[DFT-r2SCAN] BiMg2GaO6 in R3: dimensionless Fröhlich parameter α (electrons) = 1.22, large electron polaron binding energy = 86.5 meV, phonon-renormalised electron mass (Fröhlich polaron) = 0.473 m_0, mean LO-phonon energy ELO = 70 meV, optical dielectric constant entering the Fröhlich polaron model = 4.60, static dielectric constant used in the polaron calculation = 13.1